{"compound": "CsInSnF₆", "space_group": "P312, No. 149", "method": "PBEsol+D3(BJ)", "remark": "doubtful: it relaxed to a cell whose proportions differ from the given one's by over 8%", "unit cell volume [Å³]": 182.3, "number of atoms in the cell": 9, "volume per atom [Å³]": 20.25}
{"compound": "Ag₂CuAl₂", "space_group": "Immm, No. 71", "method": "EAM (force field)", "remark": "doubtful: it relaxed to a cell whose proportions differ from the given one's by over 8%", "unit cell volume (Z = 2) [Å³]": 159.1}
{"compound": "Nb2Rh2TlSb", "space_group": "I-42d", "method": "DFT-r2SCAN", "unit cell volume (24 atoms) [Å³]": 473.3}
{"compound": "C₁₇H₁₇ClIN₃O", "space_group": "Cc, No. 9", "method": "r2SCAN+rVV10", "unit cell volume (Z = 4) [Å³]": 1773}
{"compound": "Sc₆IrSb₂", "space_group": "P6̄2m, No. 189", "method": "DFT-PBE", "unit cell volume [Å³]": 202.4, "number of formula units Z": 1}
{"compound": "C₄HN₅", "space_group": "P2₁/c, No. 14", "method": "rVV10", "unit cell volume [Å³]": 489.4, "number of formula units Z": 4}
{"compound": "KAg₃HfTe₄", "space_group": "P4̄3m, No. 215", "method": "M06-SX", "unit cell volume [Å³]": 319.8, "number of formula units Z": 1}
{"compound": "In₇N₂P₃As₂", "space_group": "Cm, No. 8", "method": "GFN1-xTB (tight binding)", "unit cell volume (Z = 2) [Å³]": 657.5}
{"compound": "rutile (TiO₂)", "method": "SevenNet-0 (machine-learned potential)", "unit cell volume (6 atoms) [Å³]": 64.21, "volume per atom [Å³]": 10.70}
{"compound": "MgTaIrZn", "space_group": "F4̄3m, No. 216", "method": "rVV10", "unit cell volume [Å³]": 257.3, "number of atoms in the cell": 16}
{"compound": "CaMg₂Cu₂Si₂", "space_group": "R3̄m, No. 166", "method": "DFT-r2SCAN", "unit cell volume (hexagonal axes, Z = 3) [Å³]": 376.7}
{"compound": "Rb₂Mg₈YLuSb₈", "space_group": "C2/m, No. 12", "method": "DFT-PBEsol", "unit cell volume (40 atoms) [Å³]": 1159, "volume per atom [Å³]": 28.97}
{"compound": "BiTaP2Cl2", "space_group": "P-6m2", "method": "rev-vdW-DF2", "unit cell volume [Å³]": 126.0, "number of formula units Z": 1}
{"compound": "YI₃O₉", "space_group": "P2₁/c, No. 14", "method": "CHGNet 0.3.0 (machine-learned potential)", "unit cell volume (52 atoms) [Å³]": 837.3}
{"compound": "Mo₂CoNiSi₂", "space_group": "R3̄m, No. 166", "method": "DFT-PBEsol", "unit cell volume (hexagonal axes, Z = 3) [Å³]": 255.9}
{"compound": "Sn₃HgSe₄", "space_group": "R3̄m, No. 166", "method": "MACE-MPA-0 (machine-learned potential)", "unit cell volume (hexagonal axes) [Å³]": 641.4, "number of formula units Z": 3}
{"compound": "GaMo₂O₆", "space_group": "P4₂/mnm, No. 136", "method": "DFT-PBEsol", "unit cell volume (18 atoms) [Å³]": 189.4}
{"compound": "KLaZr2O6", "space_group": "Amm2", "method": "SevenNet-0 (machine-learned potential)", "unit cell volume (20 atoms) [Å³]": 295.5}
{"compound": "ordered In₀.₂Ga₀.₈N", "space_group": "P1, No. 1", "method": "DFT-r2SCAN", "unit cell volume [Å³]": 121.9, "number of atoms in the cell": 10, "volume per atom [Å³]": 12.19}
{"compound": "Sr2FeO3Cl", "space_group": "P4/nmm", "method": "DFT-r2SCAN", "unit cell volume [Å³]": 221.1, "number of atoms in the cell": 14}
{"compound": "ordered Sc₀.₂₅Ga₀.₇₅N", "space_group": "P6̄m2, No. 187", "method": "DFT-PBE", "unit cell volume (8 atoms) [Å³]": 95.57, "volume per atom [Å³]": 11.95}
{"compound": "Mg₂Zn₅CdO₈", "space_group": "P1, No. 1", "method": "DFT-r2SCAN", "unit cell volume [Å³]": 197.7, "number of formula units Z": 1}
{"compound": "Rh2HgGa", "space_group": "P42/mmc", "method": "DFT-r2SCAN", "unit cell volume [Å³]": 245.4, "number of formula units Z": 4}
{"compound": "Co₂Pt₂Cu₅", "space_group": "Imm2, No. 44", "method": "DFT-r2SCAN", "unit cell volume (18 atoms) [Å³]": 223.6}